La2Al4O9 (lanthanum aluminum oxide) in Pbam, #55, conduction electrons by HSE06 + SOC => Seebeck coefficient at 600 K (doping 1e+18 per cm³) -634 μV/K, Seebeck coefficient at 600 K (doping 1e+19 per cm³) -438 μV/K, Seebeck coefficient at 600 K (doping 1e+20 per cm³) -256 μV/K, Seebeck coefficient at 600 K (doping 1e+21 per cm³) -120 μV/K
BaCdGe in P63/mmc, holes by r2SCAN + SOC (remark: The undoped crystal's own electrons and holes change the coefficient by 10 μV/K or more up to 10²⁰ per cm³ at 300 K, up to 10²⁰ at 600 K and up to 10²⁰ at 900 K, and the second set's often at heavier doping and lower temperature too. Those values, of which some even have their sign reversed, hang on the overlap, and on giving electrons and holes the same relaxation time. r2SCAN can close a real gap. HSE06 gives these bands no gap) => Seebeck coefficient at 600 K (doping 1e+18 per cm³) -4 μV/K, Seebeck coefficient at 600 K (doping 1e+19 per cm³) -2 μV/K, Seebeck coefficient at 600 K (doping 1e+20 per cm³) 15 μV/K, Seebeck coefficient at 600 K (doping 1e+21 per cm³) 33 μV/K
Ca4MgF10 (calcium magnesium fluoride) in I4/m, #87, holes in the valence band by HSE06 + SOC => Seebeck coefficient at 600 K (doping 1e+18 per cm³) 821 μV/K, Seebeck coefficient at 600 K (doping 1e+19 per cm³) 622 μV/K, Seebeck coefficient at 600 K (doping 1e+20 per cm³) 424 μV/K, Seebeck coefficient at 600 K (doping 1e+21 per cm³) 230 μV/K
BaGa2Se2S2 in Cccm, #66, holes in the valence band by HSE06 + SOC => Seebeck coefficient at 600 K (doping 1e+18 per cm³) 613 μV/K, Seebeck coefficient at 600 K (doping 1e+19 per cm³) 416 μV/K, Seebeck coefficient at 600 K (doping 1e+20 per cm³) 225 μV/K, Seebeck coefficient at 600 K (doping 1e+21 per cm³) 72 μV/K
BaCuScS3 (barium copper scandium sulfide) in Cmcm, #63, holes in the valence band by HSE06 + SOC => Seebeck coefficient at 600 K (doping 1e+18 per cm³) 599 μV/K, Seebeck coefficient at 600 K (doping 1e+19 per cm³) 403 μV/K, Seebeck coefficient at 600 K (doping 1e+20 per cm³) 225 μV/K, Seebeck coefficient at 600 K (doping 1e+21 per cm³) 93 μV/K
Zn3Te2Se in Cc, #9, holes in the valence band by r2SCAN + SOC => Seebeck coefficient at 600 K (doping 1e+18 per cm³) 567 μV/K, Seebeck coefficient at 600 K (doping 1e+19 per cm³) 371 μV/K, Seebeck coefficient at 600 K (doping 1e+20 per cm³) 190 μV/K, Seebeck coefficient at 600 K (doping 1e+21 per cm³) 65 μV/K
BaAu2GeTe4 in I222, #23, holes in the valence band by r2SCAN + SOC (remark: The undoped crystal's own electrons and holes change the coefficient by 10 μV/K or more up to 10¹⁹ per cm³ at 300 K, up to 10²⁰ at 600 K and up to 10²⁰ at 900 K, and the second set's often at heavier doping and lower temperature too. Those values hang on the overlap, and on giving electrons and holes the same relaxation time. r2SCAN can close a real gap. HSE06 gives these bands a gap of 0.11 eV) => Seebeck coefficient at 600 K (doping 1e+18 per cm³) 10 μV/K, Seebeck coefficient at 600 K (doping 1e+19 per cm³) 21 μV/K, Seebeck coefficient at 600 K (doping 1e+20 per cm³) 85 μV/K, Seebeck coefficient at 600 K (doping 1e+21 per cm³) 32 μV/K
Cu2InGaS4 (copper indium gallium sulfide) in I-4, #82, holes in the valence band by HSE06 + SOC => Seebeck coefficient at 600 K (doping 1e+18 per cm³) 702 μV/K, Seebeck coefficient at 600 K (doping 1e+19 per cm³) 504 μV/K, Seebeck coefficient at 600 K (doping 1e+20 per cm³) 308 μV/K, Seebeck coefficient at 600 K (doping 1e+21 per cm³) 131 μV/K
Zn5SeS4 in I-4m2, #119, conduction electrons by r2SCAN + SOC => Seebeck coefficient at 600 K (doping 1e+18 per cm³) -368 μV/K, Seebeck coefficient at 600 K (doping 1e+19 per cm³) -182 μV/K, Seebeck coefficient at 600 K (doping 1e+20 per cm³) -58 μV/K
Mo2Se3S in P3m1, #156, conduction electrons by HSE06 + SOC => Seebeck coefficient at 600 K (doping 1e+18 per cm³) -624 μV/K, Seebeck coefficient at 600 K (doping 1e+19 per cm³) -427 μV/K, Seebeck coefficient at 600 K (doping 1e+20 per cm³) -238 μV/K, Seebeck coefficient at 600 K (doping 1e+21 per cm³) -104 μV/K
Ca3AlN3 (calcium aluminum nitride) in P21/c, #14, holes in the valence band by HSE06 + SOC => Seebeck coefficient at 600 K (doping 1e+18 per cm³) 799 μV/K, Seebeck coefficient at 600 K (doping 1e+19 per cm³) 601 μV/K, Seebeck coefficient at 600 K (doping 1e+20 per cm³) 403 μV/K, Seebeck coefficient at 600 K (doping 1e+21 per cm³) 204 μV/K
CuN3 (copper nitride) in I41/amd, #141, holes in the valence band by r2SCAN + SOC (remark: The undoped crystal's own electrons and holes change the coefficient by 10 μV/K or more up to 10¹⁸ per cm³ at 900 K, and the second set's often at heavier doping and lower temperature too. Those values hang on the gap, and on giving electrons and holes the same relaxation time. r2SCAN usually makes a gap too narrow. HSE06 gives these bands a gap of 2.03 eV) => Seebeck coefficient at 600 K (doping 1e+18 per cm³) 641 μV/K, Seebeck coefficient at 600 K (doping 1e+19 per cm³) 443 μV/K, Seebeck coefficient at 600 K (doping 1e+20 per cm³) 254 μV/K, Seebeck coefficient at 600 K (doping 1e+21 per cm³) 116 μV/K
ZnIn2Te2S2 in P1, holes by HSE06 + SOC => Seebeck coefficient at 600 K (doping 1e+18 per cm³) 558 μV/K, Seebeck coefficient at 600 K (doping 1e+19 per cm³) 362 μV/K, Seebeck coefficient at 600 K (doping 1e+20 per cm³) 183 μV/K, Seebeck coefficient at 600 K (doping 1e+21 per cm³) 68 μV/K
CdSiAsP in Cc, electrons by HSE06 + SOC => Seebeck coefficient at 600 K (doping 1e+18 per cm³) -469 μV/K, Seebeck coefficient at 600 K (doping 1e+19 per cm³) -277 μV/K, Seebeck coefficient at 600 K (doping 1e+20 per cm³) -140 μV/K, Seebeck coefficient at 600 K (doping 1e+21 per cm³) -80 μV/K
Li14P2O3N6 in P-3, #147, conduction electrons by r2SCAN + SOC => Seebeck coefficient at 600 K (doping 1e+18 per cm³) -585 μV/K, Seebeck coefficient at 600 K (doping 1e+19 per cm³) -390 μV/K, Seebeck coefficient at 600 K (doping 1e+20 per cm³) -223 μV/K, Seebeck coefficient at 600 K (doping 1e+21 per cm³) -108 μV/K
LaSe2 in P4/nmm, holes by r2SCAN + SOC (remark: The undoped crystal's own electrons and holes change the coefficient by 10 μV/K or more up to 10²⁰ per cm³ at 300 K, up to 10²¹ at 600 K and up to 10²¹ at 900 K, and the second set's often at heavier doping and lower temperature too. Those values hang on the overlap, and on giving electrons and holes the same relaxation time. r2SCAN can close a real gap) => Seebeck coefficient at 600 K (doping 1e+18 per cm³) 2 μV/K, Seebeck coefficient at 600 K (doping 1e+19 per cm³) 2 μV/K, Seebeck coefficient at 600 K (doping 1e+21 per cm³) 0 μV/K
BaYZn3GaO7 in P63mc, #186, conduction electrons by HSE06 + SOC => Seebeck coefficient at 600 K (doping 1e+18 per cm³) -446 μV/K, Seebeck coefficient at 600 K (doping 1e+19 per cm³) -252 μV/K, Seebeck coefficient at 600 K (doping 1e+20 per cm³) -92 μV/K
YCu2InO4 (yttrium copper indium oxide) in P-3m1, #164, conduction electrons by r2SCAN + SOC (remark: The undoped crystal's own electrons and holes change the coefficient by 10 μV/K or more up to 10¹⁸ per cm³ at 900 K, and the second set's often at heavier doping and lower temperature too. Those values hang on the gap, and on giving electrons and holes the same relaxation time. r2SCAN usually makes a gap too narrow. HSE06 gives these bands a gap of 1.89 eV) => Seebeck coefficient at 600 K (doping 1e+18 per cm³) -518 μV/K, Seebeck coefficient at 600 K (doping 1e+19 per cm³) -323 μV/K, Seebeck coefficient at 600 K (doping 1e+20 per cm³) -141 μV/K
HoWO4Cl in C2/m, electrons by HSE => Seebeck coefficient at 600 K (doping 1e+18 per cm³) -614 μV/K, Seebeck coefficient at 600 K (doping 1e+19 per cm³) -416 μV/K, Seebeck coefficient at 600 K (doping 1e+20 per cm³) -224 μV/K, Seebeck coefficient at 600 K (doping 1e+21 per cm³) -71 μV/K
hexagonal BaBr2 in P-62m, electrons by HSE06 + SOC => Seebeck coefficient at 600 K (doping 1e+18 per cm³) -506 μV/K, Seebeck coefficient at 600 K (doping 1e+19 per cm³) -310 μV/K, Seebeck coefficient at 600 K (doping 1e+20 per cm³) -134 μV/K
TiP2O7 in Pa-3, holes by HSE06 + SOC (remark: The holes are so heavy that they may hop rather than move in bands, which the calculation assumes) => Seebeck coefficient at 600 K (doping 1e+18 per cm³) 834 μV/K, Seebeck coefficient at 600 K (doping 1e+19 per cm³) 636 μV/K, Seebeck coefficient at 600 K (doping 1e+20 per cm³) 438 μV/K, Seebeck coefficient at 600 K (doping 1e+21 per cm³) 238 μV/K
SrCu2SiSe4 in I222, holes by HSE06 + SOC => Seebeck coefficient at 600 K (doping 1e+18 per cm³) 470 μV/K, Seebeck coefficient at 600 K (doping 1e+19 per cm³) 276 μV/K, Seebeck coefficient at 600 K (doping 1e+20 per cm³) 110 μV/K
calcite-type ZnCO3, holes in the valence band by r2SCAN + SOC => Seebeck coefficient at 600 K (doping 1e+18 per cm³) 804 μV/K, Seebeck coefficient at 600 K (doping 1e+19 per cm³) 605 μV/K, Seebeck coefficient at 600 K (doping 1e+20 per cm³) 408 μV/K, Seebeck coefficient at 600 K (doping 1e+21 per cm³) 214 μV/K
Ga4TiO8 (gallium titanium oxide) in C2/m, #12, conduction electrons by HSE06 + SOC => Seebeck coefficient at 600 K (doping 1e+18 per cm³) -700 μV/K, Seebeck coefficient at 600 K (doping 1e+19 per cm³) -502 μV/K, Seebeck coefficient at 600 K (doping 1e+20 per cm³) -307 μV/K, Seebeck coefficient at 600 K (doping 1e+21 per cm³) -117 μV/K